According to r²SCAN+rVV10, amorphous Al32B31Si25Zr12 oxide (remark: a learned potential made the glass) has an electronic dielectric constant of 2.56 and an ε_s of 6.20.
According to r²SCAN+rVV10, glassy La₀.₄₅Al₀.₃₉Hf₀.₁₆O₁.₅₈ (remark: a learned potential made the glass) has an electronic dielectric constant of 3.72 and an ε_s of 17.8.
According to r²SCAN+rVV10, glassy Y₀.₂₉Hf₀.₂₈Al₀.₂₅La₀.₁₈O₁.₆₄ (remark: a learned potential made the glass) has an electronic dielectric constant of 3.83 and an ε_s of 19.4.
According to r²SCAN+rVV10, glassy Si₀.₃₆Al₀.₃₅Hf₀.₂₉O₁.₈₂₅ (remark: a learned potential made the glass) has an electronic dielectric constant of 2.98 and an ε_s of 9.43.
According to r²SCAN+rVV10, glassy Ti₀.₇₆Zn₀.₁₇Ta₀.₀₇O₁.₈₆₅ (remark: a learned potential made the glass) has an electronic dielectric constant of 5.39 and an ε_s of 30.9.
According to r²SCAN+rVV10, glassy Sn₀.₅₈Ga₀.₂₂Al₀.₂O₁.₇₉ (remark: a learned potential made the glass) has an electronic dielectric constant of 3.92 and an ε_s of 14.0.
According to r²SCAN+rVV10, glassy Si₀.₆₇B₀.₂₈P₀.₀₅O₁.₈₈₅ (remark: a learned potential made the glass) has an electronic dielectric constant of 2.14 and an ε_s of 3.75.
At the r²SCAN+rVV10 level, glassy Ta₀.₃₆Al₀.₃₅Hf₀.₂₉O₂.₀₀₅ (remark: a learned potential made the glass) shows an electronic dielectric constant of 3.80 and an ε_s of 15.1.